| compound | space group | system | functional | remark | formation energy per atom [eV per atom] |
|---|---|---|---|---|---|
| Ca2Al3 intermetallic | Fdd2 | - | optB88-vdW | - | -0.4 |
| In3TeS2 | C2/m | - | HSE06+D3(BJ) | - | -0.6 |
| Zn2Sn2SSe3 | R3m | - | r²SCAN+rVV10 | - | -0.5 |
| Na2Ga2S2TeSe | Pm | - | r²SCAN | - | -0.8 |
| Ga0.933Mn0.067Sb | F-43m | random alloy | r²SCAN+rVV10 | - | -0.2 |
| cesium copper iodide (Cs3Cu2I5) | Pnma | - | r²SCAN | - | -1.2 |
| LiTlS2 | I-42d | - | r²SCAN | - | -0.8 |
| Fe4Co3 | I4/mmm | - | PBEsol | - | 0.0 |
| WVGeSi3 | Cm | - | PBEsol | - | -0.4 |
| GaCu2HoSr2O7 | Ima2 | - | r²SCAN+U | - | -2.4 |
| ZnCu2SiSeS3 | P1 | - | r²SCAN+rVV10 | - | -0.6 |
| CuC2N3 | Cmcm | - | MACE-MPA-0+D3(BJ) (machine-learned potential) | doubtful: it relaxed to a cell whose proportions differ from the given one's by over 8% | 0.3 |
| strontium iridium phosphide (SrIrP) | P213 | - | r²SCAN | - | -1.1 |
| Hf3OTe2 | Immm | no spin | r²SCAN+rVV10 | - | -1.1 |
| CaNiSbO9P2 | Pnma | - | r²SCAN+U | - | -2.3 |
| perovskite KZnF3 | Pm-3m | - | r²SCAN | - | -2.8 |